Simulation summary

Crystal, Symmetry, Functional, Remark, Result
Zn₂Ti₃O₈, "P1̄, No. 2", DFT (r2SCAN), -, total spin moment 0.00 μB/formula unit
B2 YIr, "Pm3̄m, No. 221", HSE06+D3, in its own antiferromagnetic order, total spin moment 0.00 μB/formula unit
Hf3PtC2, P-3m1, DFT (r2SCAN), -, net magnetic moment 0.00 μB/formula unit
Rb₂NbO₃(OH), "P1, No. 1", DFT (r2SCAN), -, magnetic moment 0.00 μB/formula unit
Sr₆PbO₈, "Fm3̄m, No. 225", hybrid DFT (HSE06), -, total spin moment 0.00 μB per formula unit
AuCoPd₂As₂, "P4̄m2, No. 115", DFT (r2SCAN), another spin order may be lower, total spin moment 1.63 μB/formula unit
rhombohedral bismuth ferrite, -, DFT (LDA), -, total magnetic moment 0.00 μB per formula unit
Ba₂LaRuO₆, "P1̄, No. 2", vdW-DF-C09, not the ground state, net moment per formula unit 2.99 μB